DFT results

compound; symmetry; functional; remark; energy of mixing ΔE_mix (reference states: Cs₂TeCl₄I₂ and K₂TeCl₄I₂, both in space group I4/mmm) [meV atom⁻¹]
ordered Cs₀.₅K₁.₅TeCl₄I₂; #115; r²SCAN; doubtful: the cell and its end members may not have kept one structure; 3.790